First-principles data

Task: estimate the rVV10 result for WMoS4 (P-6m2).
Answer: conventional cell volume 111.3 Å³, number of atoms in the cell 6 and volume per atom 18.56 Å³